## BaPdH₆ [R3̄m, No. 166]
r²SCAN results
ΔEf: -0.34 eV per atom

## HfNbC [Pmn21]
r²SCAN results
ΔEf: -0.63 eV per atom